DFT results

[MACE-MPA-0 (machine-learned potential)] PTaO₄ (Cmmm): unit-cell volume (12 atoms) = 123.5 Å³, volume per atom = 10.29 Å³
[PET-OMat-S (machine-learned potential)] CoSiC (F4̄3m): cell volume (Z = 4) = 126.0 Å³, volume per atom = 10.50 Å³
[r2SCAN meta-GGA] Mg₃OSe₂ (Immm): unit-cell volume (12 atoms) = 199.2 Å³
[DFT-LDA] Rb₂AuI (R3̄m): unit cell volume (hexagonal axes, Z = 3) = 489.9 Å³, volume per atom = 40.82 Å³
[DFT (PBEsol)] HfGeTiO6 (Imm2): cell volume V (18 atoms) = 173.3 Å³
[HSE06 hybrid DFT] SrCaPd₂Al₆ (Amm2): unit cell volume (20 atoms) = 406.8 Å³, volume per atom = 20.34 Å³
[r2SCAN+rVV10] SmPaSe₄ (C2/m): cell volume (Z = 2) = 370.2 Å³
[DFT (PBEsol)] ordered HgSe₀.₈Te₀.₂ (I4̄m2): conventional cell volume (20 atoms) = 598.8 Å³